First-principles data

Formula & Space group & Case & Functional & Wavenumber of the lowest-lying optical phonon at the Brillouin zone centre (negative if imaginary) [cm⁻¹] \\
\hline
indium gallium selenide (InGaSe2) & R3m & under uniaxial strain of +4.5% in the [1-100] direction & PET-OMAD-S+D3(BJ) (machine-learned potential) & 42.33 \\